First-principles data

crystal; space group; method; result
Cu2ZnHfS4; I-4, no. 82; PBEsol; unit cell volume (16 atoms) 307.8 Å³
KHfS2; R-3m, no. 166; OFR2; "conventional cell volume (hexagonal axes) 256.1 Å³; number of formula units Z 3"
AlTaO4; P-4m2, no. 115; PBE; "volume of the unit cell 60.62 Å³; number of formula units Z 1"
BaTi4O9; Pmmn, no. 59; PBE; unit cell volume (28 atoms) 357.3 Å³
TiHfS3Se; P3m1; r²SCAN+rVV10; "unit cell volume 129.8 Å³; number of formula units Z 1"
NpAsSe; P4/nmm; r2SCAN; "cell volume V 138.9 Å³; number of atoms in the cell 6"
LaYTa2O8; P2; SevenNet-l3i5 (machine-learned potential); "volume of the unit cell (12 atoms) 160.8 Å³; volume per atom 13.40 Å³"
ScInGaN3; P3m1, no. 156; PET-MAD-S 1.6+D3(BJ) (machine-learned potential); "volume of the conventional unit cell 65.53 Å³; number of formula units Z 1; volume per atom 10.92 Å³"
Ti8Si5C; I-4, no. 82; PBEsol; unit cell volume (Z = 2) 402.8 Å³
NaIn2NpBr6; R3, no. 146; r²SCAN+rVV10; "unit cell volume (hexagonal axes) 1042 Å³; number of formula units Z 3"
In4AlPAs4; Imm2; PET-OMAD-S (machine-learned potential); "conventional cell volume 529.0 Å³; number of formula units Z 2"
Fe4Al3; C2/m, no. 12; r2SCAN; "cell volume V 349.2 Å³; number of atoms in the cell 28; volume per atom 12.47 Å³"
NbWCuAl3; R3m, no. 160; r2SCAN; "unit cell volume (hexagonal axes, 18 atoms) 259.4 Å³; volume per atom 14.41 Å³"
In3Ga2AlAs6; C2, no. 5; PET-OMat-S (machine-learned potential); "unit cell volume 637.9 Å³; number of formula units Z 2; volume per atom 26.58 Å³"
C2Cl4S2; P21/c; LDA; "unit-cell volume 309.0 Å³; number of formula units Z 2"
Au2Cu; P-62m, no. 189; r²SCAN+D3(BJ); unit cell volume (Z = 3) 137.9 Å³
KNaLiVS4; I-4, no. 82; WC; "cell volume (16 atoms) 378.0 Å³; volume per atom 23.63 Å³"
LiSnH; P21/m, no. 11; PBEsol; "volume of the conventional unit cell 96.99 Å³; number of formula units Z 2"
Tl2BaCd2Se4; C2/m; PET-OMat-S (machine-learned potential); "unit cell volume 604.8 Å³; number of formula units Z 2"
YSc2Si4; Cmcm, no. 63; r2SCAN; "cell volume V 514.4 Å³; number of formula units Z 4"
NiAu2; I4/mmm, no. 139; TM; "conventional cell volume 88.91 Å³; number of formula units Z 2"
MnFeAl2Sn2; P-4m2, no. 115; PBEsol; "unit-cell volume 99.53 Å³; number of formula units Z 1"
Ni5Al6; Immm, no. 71; r2SCAN; unit-cell volume (22 atoms) 275.2 Å³
BiVS3; Pnma, no. 62; r²SCAN+rVV10; cell volume (Z = 4) 413.8 Å³
Ca2CuO2Cl2; I4/mmm; PBE+D3(BJ); "volume of the conventional unit cell 223.2 Å³; number of atoms in the cell 14; volume per atom 15.95 Å³"
B2 CoFe; -; PBEsol; "conventional cell volume 22.19 Å³; number of formula units Z 1"
TaNb2WRu2; P4mm, no. 99; LDA; conventional cell volume (Z = 1) 92.84 Å³
KCl; -; PBE; "cell volume V (Z = 4) 259.9 Å³; volume per atom 32.49 Å³"
W2ReO9; P-3m1, no. 164; PET-MAD-S 1.6 (machine-learned potential); "volume of the conventional unit cell (Z = 1) 162.0 Å³; volume per atom 13.50 Å³"
L21 TiRu2Al; -; PBEsol; unit-cell volume (16 atoms) 218.6 Å³
SrCu2Al; C2/m, no. 12; HSE06; "unit cell volume 173.2 Å³; number of atoms in the cell 8"
ordered In0.4Ga0.6P0.8As0.2; Cm, no. 8; PBEsol; "volume of the unit cell 451.5 Å³; number of atoms in the cell 20; volume per atom 22.57 Å³"